Computed values

Task: estimate the r²SCAN+rVV10 result for BiGaSr₂P (#11).
Answer: Ga–P nearest-neighbor distance 2.28 Å, Ga–Bi nearest-neighbor distance 2.77 Å and Sr–P nearest-neighbor distance 2.93 Å

Task: estimate the r²SCAN+rVV10 result for C6H14O2S2 (P-1).
Answer: C–H nearest-neighbor distance 1.09 Å and O–S nearest-neighbor distance 1.51 Å